{"compound": "NpF3 (neptunium trifluoride)", "space_group": "P6_3/mmc, #194", "method": "r2SCAN", "conventional cell volume (Z = 2) [Å³]": 107.0, "volume per atom [Å³]": 13.38}
{"compound": "Zn3Pt3La2", "space_group": "Amm2, #38", "method": "PBEsol", "cell volume (Z = 2) [Å³]": 313.6}
{"compound": "Ta8Si", "space_group": "I4/mmm, #139", "method": "r2SCAN+SOC", "unit cell volume (18 atoms) [Å³]": 315.1}
{"compound": "InMn7Ag7GdF48", "space_group": "P1, #1", "method": "r2SCAN+U", "conventional cell volume (Z = 1) [Å³]": 835.2}
{"compound": "LuH2Br", "space_group": "R-3m, #166", "method": "LDA", "volume of the conventional unit cell (hexagonal axes) [Å³]": 329.7, "number of atoms in the cell": 24}
{"compound": "SrAg2GeCl6", "space_group": "R3, #146", "method": "WC", "unit cell volume (hexagonal axes, Z = 3) [Å³]": 751.2}
{"compound": "Ga2Fe6YGe4", "space_group": "Cmcm, #63", "method": "PBE", "unit cell volume [Å³]": 729.0, "number of atoms in the cell": 52, "volume per atom [Å³]": 14.02}
{"compound": "CrO (chromium(II) oxide)", "space_group": "Cccm, #66", "method": "r2SCAN+U+rVV10", "volume of the unit cell (Z = 4) [Å³]": 93.04}
{"compound": "Mo2SeS3", "space_group": "Cm", "method": "GFN1-xTB (tight binding)", "remark": "doubtful: it relaxed to a cell whose proportions differ from the given one's by over 8%", "conventional cell volume [Å³]": 440.0, "number of formula units Z": 4}
{"compound": "SnCsS3", "space_group": "P-1, #2", "method": "r2SCAN", "unit cell volume (10 atoms) [Å³]": 324.3}
{"compound": "Ag2Cu3Pd2", "space_group": "Cm, #8", "method": "r2SCAN", "unit cell volume (Z = 2) [Å³]": 198.8}
{"compound": "Ga2Al2AsSb3", "space_group": "Pm", "method": "PBEsol", "unit cell volume [Å³]": 219.4, "number of formula units Z": 1}
{"compound": "ordered Mg0.6Zn0.4O", "space_group": "R-3m, #166", "method": "rigid-ion Morse (force field)", "unit-cell volume (hexagonal axes, 30 atoms) [Å³]": 280.0}
{"compound": "PbMgTm", "space_group": "I4/mmm, #139", "method": "r2SCAN", "conventional cell volume [Å³]": 304.9, "number of formula units Z": 4}
{"compound": "Li3VO4", "space_group": "Pmn21", "method": "PET-OMat-S (machine-learned potential)", "conventional cell volume (Z = 2) [Å³]": 175.2}
{"compound": "Zn6RhNi5", "space_group": "Cmmm, #65", "method": "r2SCAN", "unit cell volume (Z = 2) [Å³]": 285.1, "volume per atom [Å³]": 11.88}
{"compound": "Ruddlesden-Popper strontium orthotitanate", "method": "r2SCAN", "cell volume (14 atoms) [Å³]": 190.3}
{"compound": "CuMgO4H4", "space_group": "C2/c, #15", "method": "r2SCAN+U+rVV10", "volume of the unit cell (40 atoms) [Å³]": 342.4, "volume per atom [Å³]": 8.560}
{"compound": "MoSi2-type AlAu2", "method": "PET-OMAD-S (machine-learned potential)", "unit-cell volume [Å³]": 96.57, "number of formula units Z": 2, "volume per atom [Å³]": 16.10}
{"compound": "RhTcHf2", "space_group": "Fm-3m, #225", "method": "r2SCAN", "cell volume [Å³]": 272.5, "number of atoms in the cell": 16, "volume per atom [Å³]": 17.03}
{"compound": "ScLi2NaP2", "space_group": "P-3m1, #164", "method": "HSE06", "volume of the conventional unit cell [Å³]": 100.3, "number of formula units Z": 1, "volume per atom [Å³]": 16.71}
{"compound": "Ga2PAs", "space_group": "Pmn2_1, #31", "method": "GFN1-xTB (tight binding)", "cell volume [Å³]": 185.8, "number of formula units Z": 2}
{"compound": "In4SnSe7", "space_group": "P-3m1, #164", "method": "r2SCAN+rVV10", "unit-cell volume [Å³]": 307.8, "number of formula units Z": 1}
{"compound": "SnIn2Au2", "space_group": "P-3m1, #164", "method": "rMS-RPBEl", "volume of the unit cell (Z = 1) [Å³]": 118.3}
{"compound": "Sn4Mn", "space_group": "Fmmm, #69", "method": "PET-OMat-S (machine-learned potential)", "unit cell volume (Z = 4) [Å³]": 495.8, "volume per atom [Å³]": 24.79}
{"compound": "ordered Ba0.25Ca0.75Ge2", "space_group": "R32, #155", "method": "N12", "conventional cell volume (hexagonal axes) [Å³]": 869.9, "number of atoms in the cell": 36}
{"compound": "YIrSn", "space_group": "P-62m", "method": "r2SCAN+rVV10", "volume of the conventional unit cell (Z = 3) [Å³]": 187.6, "volume per atom [Å³]": 20.84}
{"compound": "Pb2NbTaY2", "space_group": "P-4m2, #115", "method": "HSE06", "unit cell volume [Å³]": 145.9, "number of formula units Z": 1}
{"compound": "ZnLiRbSe2", "space_group": "I-4m2, #119", "method": "r2SCAN", "cell volume [Å³]": 243.9, "number of formula units Z": 2}
{"compound": "K2RbBr3", "space_group": "Immm, #71", "method": "r2SCAN+rVV10", "cell volume V [Å³]": 440.6, "number of formula units Z": 2}
{"compound": "TaCr3CN3", "space_group": "P3m1, #156", "method": "PBEsol", "volume of the unit cell [Å³]": 69.72, "number of formula units Z": 1}
{"compound": "InCuAsCl", "space_group": "I2_12_12_1, #24", "method": "LDA", "unit cell volume [Å³]": 374.9, "number of atoms in the cell": 16}